DFT results

Compound & Space group & Case & Theory & Result \\
\hline
CTaTi & P3m1, #156 & - & DFT (PBEsol) & resistivity times mean free path, ρλ (in the basal plane) 7.982 10⁻¹⁶ Ω m²; resistivity times mean free path, ρλ (along c) 8.008 10⁻¹⁶ Ω m² \\
IrRu & P$\bar{3}$m1, #164 & - & r2SCAN meta-GGA & resistivity times mean free path, ρλ (in the basal plane) 4.898 10⁻¹⁶ Ω m²; resistivity times mean free path, ρλ (along c) 5.669 10⁻¹⁶ Ω m² \\
bcc rubidium & - & +2.4% biaxial strain in the (111) plane, other dimensions held & r2SCAN meta-GGA & resistivity times mean free path, ρλ (in the basal plane) 27.34 10⁻¹⁶ Ω m²; resistivity times mean free path, ρλ (along c) 27.45 10⁻¹⁶ Ω m²; energy relative to the unstrained cell 2.058 meV/atom; mean in-plane stress, positive in tension 0.139 GPa \\
L12 Ir$_{3}$Zr & - & +1.5% biaxial strain in the (001) plane & DFT (PBEsol) & resistivity times mean free path, ρλ (in the basal plane) 8.050 10⁻¹⁶ Ω m²; resistivity times mean free path, ρλ (along c) 7.294 10⁻¹⁶ Ω m²; energy relative to the unstrained cell 8.896 meV/atom; mean in-plane stress, positive in tension 6.164 GPa \\
α-titanium & - & +3% biaxial strain in the (0001) plane, other dimensions held & r2SCAN meta-GGA & resistivity times mean free path, ρλ (in the basal plane) 12.55 10⁻¹⁶ Ω m²; resistivity times mean free path, ρλ (along c) 11.34 10⁻¹⁶ Ω m²; energy relative to the unstrained cell 25.59 meV/atom; mean in-plane stress, positive in tension 7.375 GPa \\
hcp yttrium & - & - & DFT (PBE) & resistivity times mean free path, ρλ (in the basal plane) 15.01 10⁻¹⁶ Ω m²; resistivity times mean free path, ρλ (along c) 6.480 10⁻¹⁶ Ω m² \\
anti-NiAs-type niobium nitride & - & -1% biaxial strain in the (0001) plane & DFT (PBEsol) & resistivity times mean free path, ρλ (in the basal plane) 24.99 10⁻¹⁶ Ω m²; resistivity times mean free path, ρλ (along c) 17.20 10⁻¹⁶ Ω m²; energy relative to the unstrained cell 4.957 meV/atom; mean in-plane stress, positive in tension -7.719 GPa \\
HfN$_{3}$Zr$_{2}$ & I4/mmm, #139 & - & DFT (PBEsol) & resistivity times mean free path, ρλ (in the basal plane) 6.697 10⁻¹⁶ Ω m²; resistivity times mean free path, ρλ (along c) 9.601 10⁻¹⁶ Ω m²; Poisson's ratio (Hill average) 0.251; longitudinal speed of sound in a polycrystal 7.180 km/s; transverse speed of sound in a polycrystal 4.143 km/s; elastic Debye temperature 603.8 K \\